Simulation summary

DFT (r2SCAN) gives largely disordered Zn3Zr on amorphous HfO2 with 4.5 O/nm² between them (remark: a learned potential made the glass; this method failed its lab check) a gate electrode EWF of 3.973 eV.

DFT (r2SCAN) predicts that Ca2Pd3Ge (space group No. 166) has a Ca-site Vzz of 0.24 ×10²¹ V/m², a ηQ(Ca) of 0.00, an unsigned quadrupole coupling constant (QCC) of Ca of 0.238 MHz, a max. NQR freq. (Ca) of 0.051 MHz, a Ge-site Vzz of -0.05 ×10²¹ V/m² and a ηQ(Ge) of 0.00.

HSE06+D3 gives C18H16Cl2N4O2S2 (space group No. 2) a calculated band gap Eg of 3.6 eV.

DFT (r2SCAN) gives CuGeAsSe (space group No. 160) (remark: metallic, and in good metals electrons carry most of the heat; the lattice part leaves out scattering by electrons, so may be too high) a lowest q = 0 optical phonon frequency ν_opt (minus sign if imaginary) of 56.57 cm^-1, a direction-averaged lattice contribution to the thermal conductivity at room temperature of 13.92 W/mK, a κ_lat ⊥ c at room temperature of 14.83 W/mK and an average κL at room temperature (isotopically pure) of 14.31 W/mK.

r²SCAN+rVV10 with HSE06 band edges predicts that a V_Sn center in MgZnSn2As4 (space group No. 82) (site 2d at 0 0.5 0.75, in the growth that favours it most) has a ΔEf(q = +2) with the Fermi energy at the VBM of 1.79 eV, a ΔEf(q = 0) with the Fermi energy at the VBM of 1.76 eV, a ΔEf(q = -1) with the Fermi energy at the VBM of 3.14 eV and a ΔEf(q = -2) with the Fermi energy at the VBM of 4.44 eV.

r²SCAN with HSE06 band edges predicts that a F_S center in BaAg2S2 (space group No. 164) (in the growth that favours it most) (remark: further charges may be stable) has a ΔEf(q = +1) with the Fermi energy at the VBM of 0.12 eV and a ΔEf(q = -1) with the Fermi energy at the VBM of 3.85 eV.

hybrid DFT (HSE06) predicts that MgTeO3·6H2O (space group No. 146) has a calculated band gap Eg of 5.8 eV.

DFT (r2SCAN) predicts that La2MgIr5B2 (space group No. 127) has a N(EF) with SOC of 0.28 per eV per atom and a binding energy per atom relative to free atoms (SOC included) of 5.91 eV atom⁻¹.

r²SCAN+rVV10 predicts that Cs3CePa3Se8 (space group R-3m) has a Ce-site μ_spin magnitude (incl. SOC) of 1.06 μB, a Pa-site μ_spin magnitude (incl. SOC) of 1.15 μB and a net spin magnetic moment including spin–orbit interaction of 5.76 μB per formula unit.

hybrid DFT (HSE06) gives NiMn2V3(PO4)6 (space group No. 146) a calculated smallest direct band-gap energy Eg,dir of 2.49 eV.

DFT (r2SCAN) gives ZrTi3Ni12 (space group No. 123) an ωp of 2.29 eV, an RMS Fermi velocity of 3.57 ×10⁵ m/s, a resistivity–mean free path product (ρλ) of 45.3 ×10⁻¹⁶ Ω m², a lowest Drude plasma frequency of 1.81 eV, a largest intraband plasma frequency of 2.50 eV and a ρ × λ (best axis) of 38.1 ×10⁻¹⁶ Ω m².

DFT (r2SCAN) gives Ta4Mo3Rh (space group No. 47) a CIELAB lightness L* of 83, a colour parameter a* of -2, a b* coordinate in CIELAB colour space of 7 and a CIELAB chroma C* of 7.

DFT (r2SCAN) gives AgBiMo4O14 (space group No. 79) a silver 4d occupation number per atom of 9.9, a band center ε_4d − E_VBM of occupied Ag states of -0.74 eV, a bismuth 6s occupation number per atom of 1.8, a band center ε_6s − E_VBM of occupied Bi states of -8.07 eV, a bismuth 6p occupation number per atom of 1.1 and a band center ε_6p − E_VBM of occupied Bi states of -5.01 eV.

DFT (r2SCAN) predicts that WAl (space group Pm-3m) has a ρ of 11.58 g/cm3, a formation energy ΔEcp relative to the most competing phases of 505 meV atom⁻¹, a crystal binding energy relative to isolated atoms of 5.42 eV atom⁻¹ and a total density of states (TDOS) at EF of 1.12 per eV per atom.

r²SCAN shifted to the HSE06 gap predicts that K2ZnSi2O6 (space group No. 20) has a long-wavelength limit of the optical refractive index n∞ of 1.58, a high-frequency dielectric constant ε∞ of 2.50, a refractive index at 589 nm of 1.59, a long-wavelength birefringence of 0.007, a double refraction for 589 nm light of 0.006 and a V-number of 68.

DFT (r2SCAN) gives MoNi9Zn2 (space group No. 123) a Mo-site Vzz of 2.37 ×10²¹ V/m², a ηQ(Mo) of 0.00, an unsigned quadrupole coupling constant (QCC) of Mo of 1.26 MHz, a max. NQR freq. (Mo) of 0.378 MHz, a Zn-site Vzz of 0.32 ×10²¹ V/m² and a ηQ(Zn) of 0.00.

r²SCAN+rVV10 gives Cs2NaTlCl4 (space group No. 10) an E(VB) − E(VB−1) of 1.05 eV.

r²SCAN+rVV10 gives Y6BiSb3Se2 (space group No. 12) a ρλ along the worst axis of 27.1 ×10⁻¹⁶ Ω m².

DFT (r2SCAN) gives Sc5AgZn4 (space group P4/mmm) a shortest Sc–Zn distance of 2.88 Å and a shortest Sc–Ag distance of 2.95 Å.

r²SCAN+U gives Mg30ZnFeO32 (space group No. 123) (at 600 K) a cubic anharmonic force as a percentage of the harmonic force at classical thermal displacements of 18 and a 100 × τ_4ph⁻¹/τ_total⁻¹ for heat-carrying modes of 8.

HSE06+SOC predicts that CrB-type NbB (space group Cmcm) has an intrinsic a-axis thermopower at room temperature of -9 uV/K, an intrinsic a-axis thermopower at 600 K of -17 uV/K, an intrinsic a-axis thermopower at 900 K of -24 uV/K, a Seebeck coefficient Sb of the undoped material at room temperature of -14 uV/K, a Seebeck coefficient Sb of the undoped material at 600 K of -27 uV/K and a Seebeck coefficient Sb of the undoped material at 900 K of -37 uV/K.

r²SCAN+rVV10 predicts that NaBi (space group No. 123) has an Im ε_inter at ħω = 3 eV of 1.5 and an Im ε_inter at ħω = 5 eV of 3.7.

PBEsol, with HSE06's band energies predicts that zincblende MgSe (space group No. 216) has a ρ_acoustic/ρ_total for holes, to the nearest 5% of 25 %, a momentum scattering time of holes of 13 fs, a hole mobility along the highest-mobility axis (full matrix elements) of 17 cm²/(V s), a p-type Seebeck coefficient magnitude predicted by that model for 10¹⁸ carriers/cm³ of 540 uV/K, a HSE06 valence-band density-of-states mass of 2.11 mₑ and a product of the hole mobility and the 3/2 power of the relative DOS effective mass of 52 cm²/(V s).

r²SCAN+rVV10 predicts that Au2RuTe3 (space group C2/c) (no spin) has an average volume per atom of 22 A^3/atom.

DFT (r2SCAN) gives CuZnTi(PO4)3 (space group No. 161) a bulk modulus B of 145 GPa.

hybrid DFT (HSE06) predicts that C30H34 (space group No. 2) has a calculated band gap Eg of 1.4 eV.

DFT (PBEsol) predicts that K2YScTe4 (space group P2/m) has a calculated band gap Eg of 0.8 eV.

DFT (r2SCAN) predicts that Ta3Fe2Si (space group No. 164) has a net magnetization of 0.0 μ_B/atom.

DFT (r2SCAN) predicts that Fr3(B12H12)At (space group No. 166) has an electron DOS mass mde of 0.37 mₑ, a NC (300 K) of 5.6e+18 per cm³, a gap to the next-higher conduction band of 0.93 eV, a hole mass of 1.2 mₑ, a hole density-of-states effective mass of 9.1 mₑ and a NV (300 K) of 6.9e+20 per cm³.

DFT (r2SCAN) gives Sr8Cu3In4N5 (space group Immm) an unscreened free-carrier plasma energy ħω_p of 2.40 eV, a lowest bare plasma energy over all polarisations of 0.48 eV, a lowest plasmon energy of 1.04 eV, an extent of the optically clear region above the plasmon energy of 0.00 eV, an absorptance averaged over the solar spectrum in the opaque limit of 57 % and a visible light transmittance of a 10 nm film of 32 %.

r²SCAN+rVV10 predicts that Cu2CdTe3O8Cl2 (space group No. 13) has an in-plane electron mass of 11 mₑ, an electron DOS mass mde of 12 mₑ, a NC (300 K) of 1e+21 per cm³, an energy offset of the next same-spin conduction band of 0.00 eV, a hole mass of 5.8 mₑ and an in-plane mh* of 6.3 mₑ.

DFT (r2SCAN) predicts that Ba3Cu2O4F2 (space group I4/mmm) has a mean-field transition temperature TMF of 336 K, a Weiss temperature of -313 K, a width of the magnon spectrum of 503 meV and a maximum spin-wave velocity of 130 km s⁻¹.